trigonal Sb2AlP2As in P3m1 by MACE-MPA-0 (machine-learned potential) (remark: doubtful: it relaxed to a cell whose proportions differ from the given one's by over 8%) → conventional cell volume (6 atoms) 174.0 Å³
rhombohedral Ca3Sr3GeS8 in R-3m by r²SCAN → volume of the conventional unit cell (hexagonal axes) 1166 Å³, number of formula units Z 3
tetragonal MgTl2Se4 (magnesium thallium selenide) in P-42m by PET-OMat-S (machine-learned potential) → unit-cell volume 215.3 Å³, number of formula units Z 1
tetragonal Ta4P5 (tantalum phosphide) in I4/m by PBEsol → volume of the conventional unit cell (18 atoms) 296.3 Å³
tetragonal Ta-W compound Ta4W5 in I4/mmm by r²SCAN+SOC → unit-cell volume (Z = 2) 300.5 Å³
LiNbO3-type zinc metastannate by rigid-ion Morse (force field) → cell volume V (hexagonal axes, 30 atoms) 330.9 Å³
α-NbO2 in I41/a by r²SCAN+rVV10 → unit-cell volume 1121 Å³, number of formula units Z 32
hexagonal Ti2Si (titanium silicide) in P63/mmc by OFR2 → unit-cell volume (6 atoms) 88.75 Å³
orthorhombic Au2Ce2O2TeS in Imma by MACE-MPA-0 (machine-learned potential) → cell volume V (32 atoms) 661.2 Å³, volume per atom 20.66 Å³
ZnAl2 in I4/mmm by r²SCAN → cell volume V 92.88 Å³, number of atoms in the cell 6
cubic Ra2ScOsO6 (radium scandium osmium oxide) in Fm-3m by r²SCAN → unit-cell volume 562.8 Å³, number of atoms in the cell 40
tetragonal Ba2O (barium oxide) in P4/nmm by PBEsol → volume of the unit cell 236.4 Å³, number of atoms in the cell 6, volume per atom 39.41 Å³
MoN2 in P63/mmc by PET-OMat-S (machine-learned potential) → unit cell volume 57.39 Å³, number of atoms in the cell 6
tetragonal SnGe2Se3 in P4/mmm by LDA → volume of the unit cell (Z = 2) 280.1 Å³
orthorhombic Zn2Pt2IrNiTa2 in C222 by r²SCAN+rVV10 → cell volume (Z = 2) 231.6 Å³, volume per atom 14.48 Å³
Heusler AlRu2Ti in Fm-3m by LDA → volume of the unit cell 214.3 Å³, number of formula units Z 4